According to r²SCAN, tetragonal Al3ZnRu2 in P4/mmm has a convex hull distance ΔE_hull of 64 meV/atom, an energy of cohesion of 4.73 eV per atom, a density of states at the Fermi level of 0.24 per eV per atom, a bare electronic specific heat coefficient γ of 3.36 mJ/(mol K²) and a density of 7.06 g/cc.
According to r²SCAN, hexagonal AlTi4C2Se in P-6m2 has a convex hull distance ΔE_hull of 26 meV/atom, an energy of cohesion of 5.99 eV per atom, a density of states at the Fermi level of 0.23 per eV per atom, a bare electronic specific heat coefficient γ of 4.40 mJ/(mol K²) and a density of 4.88 g/cc.
At the r²SCAN level, trigonal Ca3STe2 in P-3m1 shows an entropy at 298.15 K of 218.64 J/(mol K).
According to PBEsol+DMFT, cubic Rh3Cr in Pm-3m (-2% (001) biaxial strain) has an electronic specific heat coefficient of 27.144 mJ/(mol K²).